Computed values

Compound, Space group, Method, Result
CsTi8Ta8C8P4Se8, "P-6m2, hexagonal", DFT-r2SCAN, total spin moment 0.00 μB/formula unit
potassium nickel vanadium chloride (K2NiVCl6), "P2_1/c, monoclinic", DFT-r2SCAN, net magnetic moment 1.0 μB/formula unit
Ra2BaUO6, P21/c, DFT-PBEsol, magnetic moment 0.00 μB per formula unit
intermetallic NiInSn2, "P4/nmm, tetragonal", DFT-r2SCAN, net moment per formula unit 0.00 μB
nickel tantalum oxide (NiTaO4), "I4_1md, tetragonal", r2SCAN+U, total magnetic moment 1.00 μB per formula unit
MnSbSe4, "C2/m, monoclinic", r2SCAN+rVV10, net magnetic moment 0.00 μB per formula unit
CsCuRhCl6, C2, r2SCAN+rVV10, magnetic moment 1.00 μB per formula unit
intermetallic CoNi6Pt5, "Immm, orthorhombic", DFT-r2SCAN, total spin moment per formula unit 8.98 μB